First-principles data

Ga7P2Bi2Sb3 (space group R3m) by optPBE-vdW -> conventional cell volume (hexagonal axes) 1200 Å³, number of atoms in the cell 42, volume per atom 28.56 Å³
CsO4I (space group I41/amd, no. 141) by SevenNet-0+D3(BJ) (machine-learned potential) -> unit cell volume (24 atoms) 542.8 Å³
MgHF (space group P4/nmm, no. 129) by GGA-PBEsol -> unit cell volume (6 atoms) 57.07 Å³
cuprite-type silver oxide by PET-OMat-S (machine-learned potential) -> unit cell volume 111.4 Å³, number of formula units Z 2
Rb3GaP2 (space group Immm, no. 71) by r²SCAN -> cell volume (24 atoms) 855.8 Å³, volume per atom 35.66 Å³
PtNi4Si5 (space group P4/mmm, no. 123) by MACE-MPA-0 (machine-learned potential) -> unit cell volume (10 atoms) 118.4 Å³, volume per atom 11.84 Å³
FeSc3N (space group Pm-3m, no. 221) by PET-OMat-S (machine-learned potential) -> volume of the conventional unit cell 84.03 Å³, number of atoms in the cell 5
NaHf2N3 (space group P-3m1) by PET-OMat-S (machine-learned potential) -> unit-cell volume 76.54 Å³, number of atoms in the cell 6
TaWAl10 (space group P312, no. 149) by MACE-MPA-0 (machine-learned potential) -> volume of the conventional unit cell (Z = 1) 184.6 Å³
antiperovskite Sr3PbO (space group Pm-3m, no. 221) by vdW-DF2 -> volume of the unit cell 147.4 Å³, number of atoms in the cell 5, volume per atom 29.47 Å³
Ta2Nb3VN6 (space group P3, no. 143) by BLYP -> conventional cell volume (Z = 1) 140.4 Å³
C12H14CaN4O8 (space group C2/c, no. 15) by r2SCAN+rVV10 -> unit cell volume 1588 Å³, number of atoms in the cell 156, volume per atom 10.18 Å³
ordered W0.5Mo0.5S2 (space group P-6m2, no. 187) by optB88-vdW -> volume of the conventional unit cell 110.4 Å³, number of atoms in the cell 6
PbSbAsO6 (space group P312, no. 149) by PET-MAD-S 1.6 (machine-learned potential) -> unit cell volume (9 atoms) 124.2 Å³
YSc4O (space group Cmcm, no. 63) by r²SCAN -> volume of the unit cell (Z = 4) 504.0 Å³
CaBi(PO4)Cl2 (space group P21, no. 4) by r2SCAN+rVV10 -> conventional cell volume 315.9 Å³, number of formula units Z 2
Tl3SbS3 (space group R3m, no. 160) by r²SCAN -> unit cell volume (hexagonal axes) 609.4 Å³, number of formula units Z 3, volume per atom 29.02 Å³
Rb4BiSbCl12 (space group R-3) by r2SCAN+rVV10 -> conventional cell volume (hexagonal axes, 54 atoms) 1598 Å³
AgBaCuO4 (space group C2/m, no. 12) by r²SCAN -> conventional cell volume (14 atoms) 229.6 Å³
Y4CuIn (space group C2/c, no. 15) by r²SCAN -> unit cell volume (24 atoms) 668.4 Å³
Al2Te3 (aluminum telluride) (space group I41md, no. 109) by SOGGA -> conventional cell volume 677.5 Å³, number of formula units Z 4
Ta2NbSi (space group Ama2, no. 40) by WC -> unit cell volume 261.9 Å³, number of atoms in the cell 16
Ti2Ni5Pt (space group I4/mmm, no. 139) by GGA-PBE -> unit cell volume (Z = 2) 199.5 Å³, volume per atom 12.47 Å³
Sc3AlN4 (space group I4/mmm) by LDA -> unit-cell volume 164.6 Å³, number of atoms in the cell 16